DFT (r2SCAN) gives LaCoIn (No. 12) a DOS(E<sub>F</sub>) of 0.50 per eV per atom. Measurements on SnSO4 (Pnma) find a formation enthalpy of -887 kJ/mol. Measurements on SnSO4 (orthorhombic, Pnma) find a density of 4.15 g/cm³ (298 K). r2SCAN+rVV10 predicts that SnSO4 (P-1) has an energy above hull (E<sub>hull</sub>) of 72 meV/atom, a cohesive energy (E<sub>coh</sub>) of 4.49 eV/atom, a theoretical density of 4.24 g cm⁻³ and a formation enthalpy with spin-orbit coupling of -1.493 eV/atom. r2SCAN+U and HSE06 gives Ba<sub>2</sub>VOF<sub>6</sub> (No. 9) (remark: signs depend on the cell's orientation) a piezoelectric stress coefficient e<sub>11</sub> of -0.05 C/m², a piezoelectric stress coefficient e<sub>12</sub> of -0.04 C/m², a piezoelectric stress coefficient e<sub>13</sub> of -0.41 C/m², a piezoelectric stress coefficient e<sub>15</sub> of 0.15 C/m², a piezoelectric stress coefficient e<sub>24</sub> of -0.07 C/m² and a piezoelectric stress coefficient e<sub>26</sub> of -0.03 C/m². DFT (r2SCAN) predicts that CaAuAl (No. 62) has an imaginary part of the interband dielectric function at 0.5 eV of 49, an imaginary part of the interband dielectric function at 0.75 eV of 56, an imaginary part of the interband dielectric function at 1 eV of 42, an imaginary part of the interband dielectric function at 1.25 eV of 31, an imaginary part of the interband dielectric function at 1.5 eV of 24 and an imaginary part of the interband dielectric function at 2 eV of 12. DFT (PBEsol) predicts that ZrNi<sub>2</sub>P<sub>2</sub> (No. 164) has an enthalpy of formation of -1.00 eV/atom. r2SCAN with HSE06 band edges predicts that the Si(111)/TaSi<sub>2</sub> interface, with La segregation (remark: this method failed its lab check) has a Φ<sub>Bn</sub> of 0.29 eV and a Φ<sub>Bp</sub> of 0.83 eV. DFT (r2SCAN) gives La<sub>2</sub>In<sub>3</sub>N<sub>5</sub> (No. 36) an enthalpy of formation of -0.65 eV/atom. DFT (r2SCAN) predicts that Sc2Cu2P3 (C2/m) has an average Sc Bader charge of 1.65 e, an average Cu Bader charge of 0.19 e and an average P Bader charge of -1.23 e. DFT (r2SCAN) gives NdCo₂Al₈ (Pbam, no. 55) a d<sub>NN</sub>(Co–Al) of 2.31 angstrom and a d<sub>NN</sub>(Nd–Al) of 3.13 angstrom. DFT (r2SCAN) gives RbIF<sub>6</sub> (No. 148) an average volume per atom of 16.9 Å^3/atom. DFT (r2SCAN) predicts that Ti4Au3Zn2 (C2/m) has a D(E<sub>F</sub>) with spin-orbit interaction of 0.52 per eV per atom. rVV10 gives Cs<sub>2</sub>Ba<sub>3</sub>(P<sub>2</sub>O<sub>7</sub>)<sub>2</sub> (No. 19) an enthalpy of formation of -2.73 eV/atom. rev-vdW-DF2 gives PtSnSe<sub>3</sub> (No. 12) ([100]–[010] shear strain: +3.6%) a theoretical minimum vertical band gap of 0.650 eV. RPBE predicts that the (001) facet of Nb<sub>7</sub>B<sub>4</sub>C<sub>4</sub> (No. 71) (remark: on (001), O next to Nb, H to C and Nb) has a DFT-RPBE H<sub>2</sub>O dissociation barrier starting from the gas-phase molecule of 0.43 eV, a ΔE‡(H<sub>2</sub>O* dissociation, RPBE) of 0.69 eV and an E<sub>TS</sub> for H<sub>2</sub>O dissociation in RPBE of 0.432 eV. DFT (r2SCAN) predicts that La<sub>2</sub>ZnRhO<sub>6</sub> (No. 148) has a colour parameter L* of 53, an a* value of -1, a CIELAB b* of -1 and a chroma C* of 1. r2SCAN+rVV10 with HSE06 band edges predicts that monolayer MoS<sub>2</sub> contacted by Al(111) (remark: this method failed a lab check: a barrier's change between two contacts, against spectra) has a Φ<sub>Bn</sub> of 0.359 eV and a Φ<sub>Bp</sub> of 1.719 eV. DFT (PBEsol) predicts that AgCuAl2Se4 (I-4) has an average volume per atom of 22.6 Å^3/atom. DFT (r2SCAN) predicts that BaCa<sub>2</sub>IrO<sub>5</sub> (No. 71) has a plasma frequency ω<sub>p</sub> of 2.52 eV, an rms band velocity at the Fermi level of 4.08 ×10⁵ m/s, a ρ<sub>0</sub> × λ of 31.8 ×10⁻¹⁶ Ω m², a minimum plasma frequency of 0.14 eV, a largest principal plasma frequency of 4.33 eV and a ρ × λ (best axis) of 10.7 ×10⁻¹⁶ Ω m². r2SCAN+rVV10 gives RbIn2NpBr6 (R3) an energy above hull (E<sub>hull</sub>) of 80 meV/atom, a cohesive energy (E<sub>coh</sub>) of 3.41 eV/atom, a theoretical density of 4.54 g cm⁻³ and a formation enthalpy with spin-orbit coupling of -1.389 eV/atom. DFT (r2SCAN) gives AuScGeO5 (Cc) an average volume per atom of 11.1 Å^3/atom. DFT (PBEsol) predicts that ZnSc<sub>2</sub>GeN<sub>4</sub> (No. 82) (at the lattice parameters of ZnSc<sub>2</sub>SnN<sub>4</sub>) has a theoretical bandgap of 2.56 eV. r2SCAN+rVV10 predicts that NbRu(101) (P4/mmm) on top of Ca<sub>4</sub>Bi<sub>2</sub>O(001) (I4/mmm) (remark: this method failed a lab check: work of separation) has a work of separation of 1.79 J m⁻². DFT (r2SCAN) gives NbV<sub>2</sub>As<sub>3</sub> (No. 26) an average volume per atom of 16.4 Å^3/atom. TASK predicts that LiBrF<sub>6</sub> (No. 166) has a theoretical minimum vertical band gap of 4.105 eV. r2SCAN+rVV10 predicts that sulvanite-type Cu<sub>3</sub>VTe<sub>4</sub> has a mean onsite force constant of the copper atoms of 95 N/m, a mean onsite force constant of the vanadium atoms of 221 N/m and a mean onsite force constant of the tellurium atoms of 142 N/m. HSEsol+SOC predicts that TaCoSi (Cmcm) has a DOS within ~0.2 eV of E<sub>F</sub> of 0.358 states/eV per atom. DFT (r2SCAN) gives LaRh3Ge2 (P6/mmm) an elastic constant C<sub>11</sub> of 271 GPa, an elastic constant C<sub>12</sub> of 82.9 GPa, an elastic constant C<sub>13</sub> of 112 GPa, an elastic constant C<sub>33</sub> of 330 GPa and an elastic constant C<sub>44</sub> of 78.8 GPa. r2SCAN+rVV10 gives La2SnO (P4/nmm) a K<sub>0</sub> of 71 GPa. HSE06 + spin-orbit coupling predicts that mobile holes (h⁺) in ScSnNbO<sub>6</sub> (No. 102) has a maximum power factor divided by relaxation time at room temperature of 5.5 ×10¹⁰ W/(m K² s), a maximum power factor divided by relaxation time at 600 K of 14 ×10¹⁰ W/(m K² s) and a maximum power factor divided by relaxation time at 900 K of 22 ×10¹⁰ W/(m K² s). DFT (r2SCAN) gives Ba<sub>6</sub>CeO<sub>8</sub> (No. 225) an average volume per atom of 21.7 Å^3/atom. RPBE gives SrGa<sub>2</sub>O<sub>4</sub> (No. 14) an enthalpy of formation of -2.08 eV/atom. DFT (r2SCAN) gives CsIrPoO<sub>6</sub> (No. 74) an average QTAIM atomic volume of Cs of 35.5 Å^3, an average QTAIM atomic volume of Ir of 10.8 Å^3, an average QTAIM atomic volume of Po of 13.2 Å^3 and an average QTAIM atomic volume of O of 14.2 Å^3.